DFT-r2SCAN gives Ni2FeTe2 [P21/m] a states at the Fermi level per eV per atom of its element (Ni 3d) of 0.50, a states at the Fermi level per eV per atom of its element (Fe 3d) of 0.48, a states at the Fermi level per eV per atom of its element (Te 5s) of 0.015 and a states at the Fermi level per eV per atom of its element (Te 5p) of 0.28.